YbPdPb [P-62m]; r²SCAN; plasma frequency: 2.72 eV; rms band velocity at the Fermi level: 2.58 ×10⁵ m/s; ρλ: 19.8 ×10⁻¹⁶ Ω m²; smallest intraband plasma frequency: 2.50 eV; maximum plasma frequency: 3.12 eV; ρ × λ (best axis): 17.3 ×10⁻¹⁶ Ω m²
Ga5N3PAs [Imm2]; PBEsol; D(E) averaged from about 0.2 eV below to about 0.2 eV above E$_F$: 0.075 states/eV per atom